Crystal & Symmetry & System & Method & Remark & Formation energy [eV/atom] & expt. \\
\hline
Cs$_{2}$W$_{3}$O$_{9}$(TeO$_{3}$) & P6$_{3}$ & - & PBE0 & - & -2.0 & - \\
ZrV$_{2}$O$_{5}$ & Cmcm & - & r²SCAN & - & -3.0 & - \\
Ti$_{4}$Ir$_{3}$Cu & Fmmm & - & r²SCAN & - & -0.8 & - \\
HfMoS$_{2}$Te$_{2}$ & P$\bar{6}$m2 & - & HSE06 & doubtful: it includes the strain energy of another functional's geometry & -0.9 & - \\
Zn$_{2}$GeSiSbP$_{3}$ & P1 & - & r²SCAN & - & -0.2 & - \\
σ-Ta2Al & P42/mnm & - & r2SCAN, corrected for spin-orbit coupling & - & -0.3 & formation enthalpy -0.118 eV/atom (298 K, Knudsen effusion mass spectrometry) \\
Na$_{2}$PTe$_{3}$ & C2/m & - & r2SCAN+rVV10 & - & -0.5 & - \\
MgS & F-43m & - & optB86b-vdW & - & -1.5 & MgS (niningerite, Fm-3m): formation enthalpy -348 kJ/mol (298.15 K) \\
ScTi3N4 & R-3m & - & r²SCAN & - & -2.0 & - \\
Mg4Pt2PdCu & R-3m & - & GGA-PBEsol & - & -0.6 & - \\
Cu$_{4}$PtAl$_{5}$ & P4/mmm & - & optB88-vdW & doubtful: it includes the strain energy of another functional's geometry & -0.3 & - \\
Zr$_{10}$CdZn$_{9}$Sn$_{5}$ & Cm & spin-unpolarized & r²SCAN & - & -0.4 & - \\
Bi2Ge2O7 & Fd-3m & - & r²SCAN & - & -1.6 & - \\
Y4Pt3Pd & P4/mmm & - & r2SCAN+SOC & - & -1.2 & - \\
CaGaSbO5 & C2/c & - & r²SCAN & - & -2.3 & - \\
InZn$_{3}$KSe$_{5}$ & P2$_{1}$2$_{1}$2$_{1}$ & - & r²SCAN & - & -0.9 & - \\
LaAgZn$_{2}$ & Fm$\bar{3}$m & - & r2SCAN-L & doubtful: it includes the strain energy of another functional's geometry & -0.3 & - \\
Pd$_{2}$NdO$_{4}$ & I4$_{1}$/a & - & r²SCAN & - & -1.7 & - \\
TlSr$_{2}$CoO$_{5}$ & Cmc2$_{1}$ & - & r2SCAN+U & - & -2.0 & - \\
MgRe2N4 & P-3m1 & - & r²SCAN & - & -0.3 & - \\
Gd$_{3}$Co$_{2}$Ge$_{3}$ & Cmcm & - & r²SCAN & - & -0.7 & - \\
V$_{4}$GaB & P4/mcc & - & r²SCAN & - & -0.4 & - \\
BiNbO$_{4}$ & P$\bar{1}$ & - & HSE06 & - & -2.1 & - \\
C14 HfFe$_{2}$ & P6$_{3}$/mmc & - & r²SCAN & - & -0.2 & - \\